With DFT (PBEsol), we obtain for tetragonal lanthanum lutetium vanadium oxide LaLuV2O8 (I-4m2) (1/1 SL) an electron band mass of 1.16 m_0.
With r2SCAN meta-GGA, we obtain for Ca2Sn (Pnma) an atomic volume of 31.9 Å3/atom.
With r2SCAN meta-GGA, we obtain for tetragonal platinum bismuth antimonide Pt7BiSb2 (I4/mmm) an atomic volume of 18.7 Å3/atom.
Calculations on CaAu2Zn6 (P4/mmm) with r2SCAN meta-GGA yield an ε″ (interband, 0.5 eV) of 85, an ε″ (interband, 0.75 eV) of 73, an ε″ (interband, 1 eV) of 42, an ε″ (interband, 1.25 eV) of 26, an ε″ (interband, 1.5 eV) of 21 and an ε″ (interband, 2 eV) of 15.
With HSE06+SOC, we obtain for hole-type charge carriers in monoclinic zinc beryllium selenide ZnBeSe2 (Cm) a Seebeck coefficient (1e+18 cm⁻³ doping, 900 K) of 646 uV/K, a Seebeck coefficient (1e+19 cm⁻³ doping, 900 K) of 449 uV/K, a Seebeck coefficient (1e+20 cm⁻³ doping, 900 K) of 264 uV/K and a Seebeck coefficient (1e+21 cm⁻³ doping, 900 K) of 119 uV/K.
With r2SCAN+rVV10 with HSE06 band edges, we obtain for P213 CoSi(110) on Fm-3m Na2S(110) (remark: this method failed a lab check: a barrier's change between two metals on one substrate) an n-type Schottky barrier of 0.692 eV and a p-type Schottky barrier of 2.89 eV.
With r2SCAN meta-GGA, we obtain for hexagonal SrHg2 intermetallic (P6/mmm) an ε″ (interband, 3 eV) of 5.6 and an ε″ (interband, 5 eV) of 3.6.
With HSE06+SOC, we obtain for the interface of InxAl1−xP (x = 0.5625) with AlAs (substrate: GaAs(110)) a valence band offset (In0.5625Al0.4375P relative to AlAs) of -0.129 eV, a calculated band gap Eg of In0.5625Al0.4375P of 2.103 eV and a calculated band gap Eg of AlAs of 1.969 eV.
Calculations on tetragonal ordered NbSi0.75Ge0.25Se (I-42m) with r2SCAN+D3(BJ) yield a crystal density of 6.352 g/cm³, an avg. NN distance rNN of 2.582 angstrom, a lattice parameter along the a axis of 4.866 angstrom, a lattice constant c of 18.64 angstrom, a Si–neighbour distance averaged over the 8 closest atoms of 2.532 angstrom and a Ge–neighbour distance averaged over the 8 closest atoms of 2.549 angstrom.
With DFT (PBEsol), we obtain for MgNi2Ga (P4/mmm) a direction-averaged ρλ of 7.587 10⁻¹⁶ Ω m², an ab-plane ρ × λ of 7.162 10⁻¹⁶ Ω m², a ρ0λ along c of 8.608 10⁻¹⁶ Ω m² and a Poisson's ratio (Hill) of 0.336.
With r2SCAN meta-GGA, we obtain for orthorhombic barium strontium oxide Ba2SrO3 (Fddd) a G of 42.4 GPa, an E-modulus of 108 GPa, a Poisson's ratio of 0.27, a crystal density of 5.71 g/cm³, a bulk modulus B of 79.7 GPa and an AU of 0.04.
Calculations on hexagonal ytterbium copper silicide YbCuSi (P63/mmc) with r2SCAN meta-GGA yield an Yb 5d electron count per atom (filled states) of 2.0, an occupied Yb 5d band center relative to the Fermi level of -3.29 eV, an Yb 4f electron count per atom (filled states) of 13.5, an occupied Yb 4f band center relative to the Fermi level of -0.80 eV, a Cu 3d electron count per atom (filled states) of 9.7 and an occupied Cu 3d band center relative to the Fermi level of -3.34 eV.
Calculations on hole-type charge carriers in monoclinic aluminum tantalum sulfide AlTaS4 (P2/m) with r2SCAN+SOC (remark: The undoped crystal's own electrons and holes change the coefficient by 10 μV/K or more up to 10¹⁸ per cm³ at 300 K, up to 10²⁰ at 600 K and up to 10²⁰ at 900 K, and the second set's often at heavier doping and lower temperature too. Those values, of which some even have their sign reversed, hang on the gap, and on giving electrons and holes the same relaxation time. r2SCAN usually makes a gap too narrow. HSE06 gives these bands a gap of 0.55 eV) yield a Seebeck coefficient (1e+18 cm⁻³ doping, 600 K) of -108 uV/K, a Seebeck coefficient (1e+19 cm⁻³ doping, 600 K) of 7 uV/K, a Seebeck coefficient (1e+20 cm⁻³ doping, 600 K) of 234 uV/K and a Seebeck coefficient (1e+21 cm⁻³ doping, 600 K) of 113 uV/K.
With HSE06 hybrid DFT, we obtain for orthorhombic MgSn2O10P2 (Fdd2) a calculated band gap Eg of 4.78 eV.
Calculations on monoclinic ordered In0.5Al0.5 (P21/m) with r2SCAN meta-GGA yield a Vzz(In) of -1.10 ×10²¹ V/m², a (Vxx − Vyy)/Vzz at the In site of 0.33, an absolute value of the nuclear quadrupole coupling constant of indium of 20.5 MHz, a frequency of the uppermost In NQR line of 3.39 MHz, a Vzz(Al) of 0.20 ×10²¹ V/m² and a (Vxx − Vyy)/Vzz at the Al site of 0.98.
With r2SCAN+rVV10, we obtain for tetragonal barium tungsten sulfide BaWS4 (I41/a) an E(VB) − E(VB−1) of 0.00 eV.